First-principles data

crystal	space group	functional	result
Sc3NiGe2	Pnma	DFT-r2SCAN	electric field gradient (EFG) V_zz at nickel nuclei 6.23 ×10²¹ V/m²; quadrupole asymmetry parameter for nickel 0.37; size of the Ni NMR quadrupolar coupling C_Q 24.4 MHz; highest-frequency Ni NQR line 12.5 MHz
Ca5CuGa4	P4/mmm	DFT-r2SCAN	electric field gradient (EFG) V_zz at copper nuclei -0.54 ×10²¹ V/m²; quadrupole asymmetry parameter for copper 0.00; size of the Cu NMR quadrupolar coupling C_Q 2.86 MHz; highest-frequency Cu NQR line 1.43 MHz
AgScTe3	P21/m	r2SCAN+rVV10	electric field gradient (EFG) V_zz at silver nuclei 5.79 ×10²¹ V/m²; quadrupole asymmetry parameter for silver 0.18; electric field gradient (EFG) V_zz at scandium nuclei 0.69 ×10²¹ V/m²; quadrupole asymmetry parameter for scandium 0.59; size of the Sc NMR quadrupolar coupling C_Q 3.68 MHz; highest-frequency Sc NQR line 0.760 MHz
NaAg2RhF6	R-3	DFT-r2SCAN	electric field gradient (EFG) V_zz at sodium nuclei 0.44 ×10²¹ V/m²; quadrupole asymmetry parameter for sodium 0.00; size of the Na NMR quadrupolar coupling C_Q 1.11 MHz; highest-frequency Na NQR line 0.553 MHz; electric field gradient (EFG) V_zz at silver nuclei 6.44 ×10²¹ V/m²; quadrupole asymmetry parameter for silver 0.00